DFT results

crystal & space group & system & theory & remark & result \\
\hline
AgCuIn$_2$S$_4$ & I$\bar{4}$ & - & r²SCAN & - & nearest-neighbour Cu–S distance 2.32 Å; nearest-neighbour In–S distance 2.48 Å; nearest-neighbour Ag–S distance 2.54 Å \\
BaSrGa & C2/m & - & r²SCAN & - & spin polarization at the Fermi level 13 % \\
LaInBi$_2$ & P4/mmm & - & r2SCAN+rVV10 & - & atomic volume 29.6 A^3/atom \\
R-3m Sb2Te2Se(0001) on Fd-3m Ge(111) & - & - & r2SCAN+rVV10 with HSE06 band edges & - & band offset VBM(Sb$_2$Te$_2$Se) − VBM(Ge) -0.220 eV; band offset CBM(Sb$_2$Te$_2$Se) − CBM(Ge) -0.684 eV \\
LiSi$_2$N$_3$ & Cc & - & r²SCAN & - & ρ 3.08 g/cm³; energy relative to competing phases 89 meV atom⁻¹; E$_{coh}$ per atom 5.45 eV atom⁻¹ \\
Sc$_4$BiS$_2$ & Cmcm & - & r²SCAN & - & interband ε$_2$ at 0.5 eV 73; interband ε$_2$ at 0.75 eV 47; interband ε$_2$ at 1 eV 23; interband ε$_2$ at 1.25 eV 19; interband ε$_2$ at 1.5 eV 16; interband ε$_2$ at 2 eV 13 \\
Co$_2$Al$_2$Ge & P$\bar{3}$m1 & - & SevenNet-l3i5 (machine-learned potential) & - & atomic volume 13.6 A^3/atom \\
Sc$_6$RuBi$_2$ & P$\bar{6}$2m & - & r²SCAN & - & partial DOS of Sc 3d states at E$_F$ per eV and Sc atom 0.83; partial DOS of Ru 4d states at E$_F$ per eV and Ru atom 0.49; partial DOS of Bi 6s states at E$_F$ per eV and Bi atom 0.005; partial DOS of Bi 6p states at E$_F$ per eV and Bi atom 0.075 \\
Ba$_8$Pt$_3$Cu & R$\bar{3}$m & - & r2SCAN+rVV10 & - & unscreened Drude ħω_p 2.45 eV; lowest unscreened intraband plasma energy over electric-field directions 2.30 eV; lowest plasmon excitation energy 2.73 eV; width of the transparency window above the plasmon 0.00 eV; LSPR quality factor −ε′/ε″ (λ = 633 nm) 0.43; percentage of solar radiation absorbed by an opaque slab 51 % \\
Ca$_2$MgReN$_4$ & Pmn2$_1$ & - & r2SCAN shifted to the HSE06 gap & - & calculated E$_{onset}$ − E$_g$ 0.06 eV; E$_{onset}$ (direct absorption, α = 10/μm) 1.03 eV; 589 nm absorption coefficient due to k-conserving transitions 16 per μm; maximum theoretical PV efficiency for a 0.5-micrometer-thick absorber (direct absorption only) 28.5 % \\
Sr$_2$Pd$_6$Ge & Fm$\bar{3}$m & - & r²SCAN & - & heat of formation -0.63 eV atom⁻¹ \\
BaLaAuTe$_2$Se & Cmcm & conduction electrons & HSE06 with spin–orbit coupling & - & peak τ-scaled power factor σS²/τ at room temperature under the constraint abs(S) ≥ 100 μV K⁻¹ 3.9 ×10¹⁰ W/(m K² s); peak τ-scaled power factor σS²/τ at 600 K under the constraint abs(S) ≥ 100 μV K⁻¹ 15 ×10¹⁰ W/(m K² s) \\
a-Si-N-O (40 at.% N and 20 at.% O, balance Si) & - & cobalt at the silicon position, averaged over sites & HSE & this method missed its lab check in oxides; a learned potential made the glass & vertical CTL (-2 → -1) vs. VBM 1.45 eV; unrelaxed charge transition level, energy below E$_{CBM}$, -2 → -1 in the -2 geometry 3.24 eV \\
SbI4 & P-43m & (111) surface & r2SCAN+rVV10 & perhaps lowered by a distortion & E$_{surf}$ 0.12 J m⁻² \\
amorphous Ge32S68 & - & - & r2SCAN+rVV10 & a learned potential made the glass; its conductivities tend to be high & minimum thermal conductivity at room temperature (Cahill-Pohl model) 0.31 W/m·K; Cahill minimum lattice thermal conductivity κ$_{min}$ at high temperature 0.32 W/m·K; longitudinal speed of sound 2.51 km s⁻¹; transverse sound velocity 1.41 km s⁻¹ \\
CdHg$_2$STe$_2$ & C222 & - & r²SCAN & - & density of electronic states g(E) within roughly 0.2 eV on either side of the Fermi level 0.022 states/eV per atom \\
calcium hafnium oxide & R$\bar{3}$ & neutral vacancy on the calcium sublattice, μ_Ca at the Ca-rich limit & r²SCAN & - & E$_f$ 10.35 eV \\
Mg$_2$AsN$_3$ & Cmc2$_1$ & molybdenum at the arsenic position & r2SCAN with HSE06 band edges & - & number of unpaired electrons per defect of charge +1 0.00; number of unpaired electrons per defect of charge 0 1; number of unpaired electrons per defect of charge -1 0.00 \\
Ag$_2$CdSiSe$_4$ & I$\bar{4}$2m & vacancy on the silver sublattice, under the most favorable growth conditions for the defect & r2SCAN+rVV10 with HSE06 band edges & - & formation energy ΔE$_f$ with the Fermi level at the center of the bandgap -0.09 eV \\
Ca$_4$BiAsO & I4mm & - & r²SCAN & - & electron effective mass m* 0.31 m0 \\
ordered Ga$_{0.25}$Al$_{1.75}$O$_3$ & R$\bar{3}$ & gallium 2p3/2 core state & HSE & - & core-level binding energy referenced to the VBM 1111.79 eV \\
PdSiF6 & R-3 & - & r²SCAN & - & maximum phonon frequency 834 1/cm; ω$_{LO}$,max at Γ 830 1/cm; average phonon frequency ⟨ω⟩ 362 1/cm; Debye temperature θ$_D$ from the average phonon frequency 695 K; maximum phonon gap 109 1/cm; zero-point vibrational energy (ZPVE) 67.4 meV atom⁻¹ \\
(110) ZnSb$_2$ surface & Pna2$_1$ & - & r2SCAN+rVV10 & - & E$_{surf}$ 0.54 J m⁻² \\
CuCNSe & R3m & - & GGA-PBEsol & - & lowest optical phonon frequency at Γ (imaginary shown as negative) 121.8 1/cm; average ε$_∞$ 5.019; linear CTE α$_{avg}$ (300 K) 8.202 ppm/K; in-plane (⊥ c) coefficient of linear thermal expansion at room temperature 15.80 ppm/K; linear thermal expansion coefficient parallel to the c axis at room temperature -6.998 ppm/K; Gruneisen gamma at room temperature 0.584 \\
CrPt$_6$Au & P4/mmm & - & r²SCAN & - & calculated band gap 0.00 eV \\
NbNiB$_2$ & Pnma & - & r2SCAN with spin–orbit coupling & The undoped crystal's own electrons and holes change the coefficient by 10 μV/K or more up to 10²¹ per cm³ at 300 K, up to 10²¹ at 600 K and up to 10²¹ at 900 K, and the second set's often at heavier doping and lower temperature too. Those values, of which some even have their sign reversed, hang on the overlap, and on giving electrons and holes the same relaxation time. r2SCAN can close a real gap & intrinsic electrical conductivity in the a direction divided by the relaxation time at room temperature 270 ×10¹⁸ per Ω m s; intrinsic electrical conductivity in the a direction divided by the relaxation time at 600 K 270 ×10¹⁸ per Ω m s; intrinsic electrical conductivity in the a direction divided by the relaxation time at 900 K 270 ×10¹⁸ per Ω m s; intrinsic σ/τ along b at room temperature 170 ×10¹⁸ per Ω m s; intrinsic σ/τ along b at 600 K 180 ×10¹⁸ per Ω m s; intrinsic σ/τ along b at 900 K 180 ×10¹⁸ per Ω m s \\
LiSrAs & Pnma & - & r2SCAN with spin–orbit coupling & - & undoped Seebeck coefficient at 900 K in the density-of-states scattering model 182 uV/K \\
bismuth orthoborate & P2$_1$/c & europium at the bismuth position & r2SCAN with HSE06 band edges & - & zero-phonon line energy E$_{ZPL}$ for capture of a hole by the defect with charge -1 2.46 eV; luminescence peak if a centre of charge -1 captures a hole radiatively 1.79 eV \\
Sr2ZnAsN & P21/m & - & r²SCAN & - & electron effective mass m* 0.82 m0 \\
Mn$_4$WNb & P$\bar{3}$m1, no. 164 & (0001) in-plane biaxial strain of +2% & r2SCAN+SOC & - & atomic volume 12.8 A^3/atom \\
(110) SrMnSbF surface & P4/nmm & top layer half a plane of MnF, then SrSb & r²SCAN & - & sphere-integrated magnetisation of the outermost manganese atoms 4.27 μB \\
Nb4AlC3 & P63/mmc & - & revPBE+D3 & - & compression modulus 237 GPa \\